| Crystal | Theory | Remark | Theoretical gate dielectric bandgap [eV] |
|---|---|---|---|
| amorphous Al0.9Ga0.1O1.5 on 4H-SiC | dielectric-dependent PBE0 | a learned potential made the glass | 6.799 |
| amorphous Mg0.6Ga0.4O1.2 on GaSb | dielectric-dependent PBE0 | a learned potential made the glass; this method failed its lab check | 5.314 |